DFT results

| formula | symmetry | functional | remark | result |
|---|---|---|---|---|
| HfPdGa₂ | Pnma, #62 | DFT (PBEsol) | - | unit cell volume (Z = 4) 257.8 Å³ |
| 3C-SiC | F-43m | RPBE | - | cell volume V (Z = 4) 85.81 Å³ |
| Pd₃Te | I4̄, #82 | r2SCAN meta-GGA | - | cell volume V 556.8 Å³; number of formula units Z 8 |
| L12 Fe₃Pt | Pm3̄m, #221 | MACE-MPA-0 (machine-learned potential) | - | unit-cell volume (4 atoms) 52.34 Å³; volume per atom 13.09 Å³ |
| Be₃Hg₂Zn₃S₈ | P3m1, #156 | HSE06 hybrid DFT | - | conventional cell volume 305.2 Å³; number of atoms in the cell 16 |
| Ni₉GaAl₂ | P4/mmm, #123 | DFT-LDA | - | unit-cell volume 127.2 Å³; number of formula units Z 1; volume per atom 10.60 Å³ |
| Mg3Cd | P63/mmc | OFR2 | - | unit cell volume (8 atoms) 166.5 Å³ |
| WZ InAs | - | DFT (PBEsol) | - | unit cell volume (4 atoms) 112.8 Å³ |
| Gd₅Si₂BO₁₃ | Pm, #6 | r2SCAN meta-GGA | - | unit cell volume (42 atoms) 512.4 Å³ |
| AgCo₄Ni₃ | C2/m, #12 | DFT (PBEsol) | - | unit cell volume 179.2 Å³; number of atoms in the cell 16 |
| Co3Ni4Cu | P4/mmm | r2SCAN meta-GGA | - | unit cell volume 85.60 Å³; number of formula units Z 1 |
| AlGaP₂ | P3m1, #156 | DFT (PBEsol) | - | unit cell volume 162.3 Å³; number of formula units Z 2; volume per atom 20.29 Å³ |
| β-NiAl | - | r2SCAN meta-GGA | - | unit cell volume (2 atoms) 23.44 Å³ |
| MoSSe | Cm, #8 | r2SCAN+D3(BJ) | - | volume of the conventional unit cell (12 atoms) 230.5 Å³ |
| V6GaSb | Pm-3 | r2SCAN meta-GGA | - | unit cell volume (Z = 1) 113.7 Å³ |
| W₅Ag₂ | C2/m, #12 | r2SCAN meta-GGA | - | unit cell volume 227.3 Å³; number of atoms in the cell 14 |
| Zr2SSe3 | Pmm2 | r2SCAN+D3(BJ) | - | cell volume V 298.5 Å³; number of atoms in the cell 12 |
| BaSrTi2O6 | P4mm | PET-MAD-S 1.6+D3(BJ) (machine-learned potential) | - | cell volume V (10 atoms) 122.7 Å³; volume per atom 12.27 Å³ |
| Ti₃N | R3̄c, #167 | r2SCAN meta-GGA | - | volume of the unit cell (hexagonal axes, Z = 6) 330.3 Å³ |
| ZrTi₅O₆ | P6̄2m, #189 | DFT (PBEsol) | - | cell volume 124.9 Å³; number of formula units Z 1; volume per atom 10.41 Å³ |
| Pd₂Au₃Sn₂ | C2/m, #12 | PET-OMat-S (machine-learned potential) | - | cell volume V 261.5 Å³; number of formula units Z 2 |
| RbAgCl₂ | P4/mmm, #123 | DFT-LDA | - | unit cell volume (4 atoms) 101.8 Å³ |
| cubic CoO | Fm3̄m, #225 | B3LYP | - | unit cell volume 79.20 Å³; number of formula units Z 4 |
| BaYSc₄Te₈ | P2/m, #10 | r2SCAN meta-GGA | - | cell volume V (Z = 1) 463.5 Å³ |
| Ca2CuO3 | Immm | MACE-MPA-0 (machine-learned potential) | - | conventional cell volume (12 atoms) 154.9 Å³ |
| ordered Zr₀.₂₅Hf₀.₇₅Si | Pm, #6 | DFT (PBEsol) | - | unit cell volume (8 atoms) 134.7 Å³; volume per atom 16.83 Å³ |
| KH₂N | P2₁/m, #11 | SCAN+rVV10 | - | unit cell volume (8 atoms) 100.4 Å³ |
| Ag₄OF | P2/m, #10 | BLYP | - | unit cell volume 96.65 Å³; number of formula units Z 1 |
| ordered Hf₀.₅Zr₀.₅S₂ | P2/m, #10 | SevenNet-0+D3(BJ) (machine-learned potential) | - | cell volume 129.6 Å³; number of atoms in the cell 6 |
| Cs₂Cd₃Zr₂S₈ | P1̄, #2 | MACE-MPA-0+D3(BJ) (machine-learned potential) | - | unit cell volume 439.2 Å³; number of formula units Z 1 |
| RuCoPd₂Si₈ | P2/m, #10 | PET-OMat-S (machine-learned potential) | doubtful: it relaxed to a cell whose proportions differ from the given one's by over 8% | conventional cell volume 181.0 Å³; number of atoms in the cell 12 |
| ZnCdS2 | P-4m2 | AM05 | - | unit cell volume (4 atoms) 89.71 Å³ |